{"formula": "FeCoNi2", "sg": "Imm2, #44", "xc": "MVS", "remark": "another spin order may be lower", "net moment per formula unit [μB]": 6.12}
{"formula": "K2NaCuF6 elpasolite", "xc": "PBEsol+U", "remark": "not the ground state", "total spin moment [μB/formula unit]": 2.0}
{"formula": "KZr2Se6", "sg": "Immm, #71", "xc": "r²SCAN+rVV10", "total magnetic moment [μB/formula unit]": 0.00}
{"formula": "Li5Ag3CrO6", "sg": "P6_3cm, #185", "xc": "r²SCAN", "remark": "another spin order may be lower", "net moment per formula unit [μB]": 2.00}
{"formula": "LaAu2Sb", "sg": "P63/mmc", "xc": "r²SCAN", "total spin moment [μB/formula unit]": 0.00}
{"formula": "MgMn4Cr2O12", "sg": "C2, #5", "xc": "r²SCAN+U+rVV10", "net magnetic moment per formula unit [μB]": 18.00}
{"formula": "Sb2RuFeO6", "sg": "P4/mmm, #123", "xc": "mBEEF", "remark": "another spin order may be lower", "net magnetic moment [μB/formula unit]": 6.28}
{"formula": "LiAlSi2O6", "sg": "P1, #1", "xc": "r²SCAN+D4", "total magnetic moment [μB per formula unit]": 0.00}